Simulation summary

Within DFT-PBEsol, SrHgIn2Ge [I4mm] is found to have a unit cell volume of 259.5 Å³ and a number of formula units Z of 2.

Within DFT-r2SCAN, triclinic Al3GeN5Zn [P1] is found to have a volume of the conventional unit cell (Z = 2) of 215.6 Å³.